RbMo(SO4)2 (P-3) was studied in r²SCAN+U, where its average volume per atom equals 14.8 A^3/atom.